Simulation summary

Formula, Symmetry, Method, Remark, Result
CoCuPt2NiAl5, Amm2, r²SCAN, another spin order may be lower, total magnetic moment 1.01 μB/formula unit
PdI2Br, C2, r²SCAN+rVV10, -, net moment per formula unit 0.00 μB
Co3GaSn2, P6/mmm, r²SCAN, -, total spin moment 0.00 μB/formula unit
BaPd2P2, P4/mmm, r²SCAN+rVV10, -, total spin moment 0.00 μB per formula unit
pyrochlore Ca2Ru2O7, -, r²SCAN, -, total spin moment 0.00 μB/formula unit
Li3Au3Sn2, P-4m2, r²SCAN, -, magnetic moment 0.00 μB/formula unit
BiAs, Pnma, r²SCAN, -, magnetic moment 0.00 μB/formula unit
Sr2CuN2O8, C2/m, HLE17, another spin order may be lower, net magnetic moment 1.00 μB/formula unit
Co3Pt2Ni3, R-3m, HSE06, doubtful: the cell isn't fully relaxed, magnetic moment per formula unit 9.52 μB
B2 CoFe, Pm-3m, r²SCAN, -, total spin moment 4.82 μB/formula unit
RuRhPt4, P4/mmm, r²SCAN, -, total magnetic moment per formula unit 0.00 μB
PtMnSe4, P2/m, r²SCAN, not the ground state, magnetic moment 3.05 μB per formula unit